Mn3Al5 (space group I4/mmm), double counting: fixed, kelvin: 600, wavelength: 300
functional: r2SCAN+DMFT at 600 K with a fixed double counting
paramagnet's gap in DMFT's optics: 0.0 eV

FeN (iron mononitride) (space group F-43m), double counting: fixed, bands: r2scan, kelvin: 600, wavelength: 5000
functional: r2SCAN+DMFT at 600 K with no U on the anions and a fixed double counting
remark: as a metal, which may be false
paramagnet's gap in DMFT's optics: 0.0 eV
reflectance at 5000 nm by DMFT: 92 %
absorption coefficient at 5000 nm by DMFT: 35.5 per μm
weight of the conductivity under 0.5 eV by DMFT, as a share of the bands': 90 %
solar absorptance of a flat surface by DMFT: 32 %
daylight transmittance of a metal's 10 nm film by DMFT: 24 %